DFT results

* CaPdAlSi (calcium palladium aluminum silicide) [R3m, #160]: r2SCAN meta-GGA cell volume (hexagonal axes) 246.4 Å³, number of atoms in the cell 12, volume per atom 20.54 Å³
* V$_5$W$_5$Si$_6$ (vanadium tungsten silicide) [Cm, #8]: DFT (PBE) cell volume (Z = 2) 446.4 Å³
* SnBrCl [Pnma, #62]: HSEsol cell volume (12 atoms) 327.5 Å³, volume per atom 27.29 Å³
* CsAgPtF6 [P312]: r2SCAN-L cell volume (Z = 1) 188.6 Å³
* CsPbIBr$_2$ [Imma, #74]: HSE06+D3 cell volume (20 atoms) 835.2 Å³
* CrB-type NbB [Cmcm, #63]: r2SCAN meta-GGA cell volume 91.36 Å³, number of atoms in the cell 8
* Ti4VCo2B12 [Immm]: r2SCAN meta-GGA cell volume (38 atoms) 311.6 Å³
* KCuHfTeSe2 [C2/m]: r2SCAN meta-GGA cell volume (Z = 4) 637.9 Å³
* hexagonal La2O3 [P-3m1]: DFT-LDA cell volume 77.76 Å³, number of atoms in the cell 5, volume per atom 15.55 Å³
* NaSnS$_2$ (sodium tin sulfide) [I$\bar{4}$2m, #121]: r2SCAN meta-GGA cell volume 365.9 Å³, number of atoms in the cell 16
* ZrSn3S8 [R-3m]: DFT (PBE) cell volume (hexagonal axes, Z = 3) 881.9 Å³, volume per atom 24.50 Å³
* NaLiCdI4 [P2/m]: OFR2 cell volume (7 atoms) 227.1 Å³
* Ca$_3$Zn$_4$As$_4$ (calcium zinc arsenide) [Immm, #71]: MACE-MPA-0 (machine-learned potential) cell volume (Z = 2) 466.4 Å³
* Ba-Ca compound Ba$_3$Ca [P6$_3$/mmc, #194]: PET-OMAD-S (machine-learned potential) cell volume 429.4 Å³, number of formula units Z 2, volume per atom 53.68 Å³
* BaMnP [P4/nmm]: HSE06 hybrid DFT (remark: doubtful: it relaxed to a cell whose proportions differ from the given one's by over 8%) cell volume 174.5 Å³, number of atoms in the cell 6
* C$_{10}$H$_6$Al$_2$F$_4$N$_4$ [C2/m, #12]: HSE06+D3 cell volume (Z = 2) 627.1 Å³
* SiGe [Pm, #6]: GFN1-xTB (tight binding) cell volume 184.8 Å³, number of formula units Z 4
* SO [P2$_1$, #4]: r2SCAN+rVV10 cell volume 1253 Å³, number of formula units Z 32
* Mg$_4$Mo$_2$N (magnesium molybdenum nitride) [I4/mmm, #139]: TM cell volume 240.2 Å³, number of formula units Z 2
* Cu-Pt-Ni-Al compound CuPtNiAl$_3$ [Amm2, #38]: r2SCAN meta-GGA cell volume 156.4 Å³, number of formula units Z 2, volume per atom 13.04 Å³
* Sb$_3$Al$_3$N$_2$As$_4$ [P3m1, #156]: N12 cell volume (12 atoms) 261.4 Å³, volume per atom 21.78 Å³
* YMn3O6 [C2/m]: r2SCAN meta-GGA cell volume (Z = 2) 230.0 Å³, volume per atom 11.50 Å³
* SbS [P6$_3$/mmc, #194]: DFT-LDA cell volume (Z = 2) 84.81 Å³
* Ca-Pd-Zn compound Ca$_2$PdZn$_3$ [R$\bar{3}$m, #166]: MACE-MPA-0 (machine-learned potential) cell volume (hexagonal axes) 354.3 Å³, number of atoms in the cell 18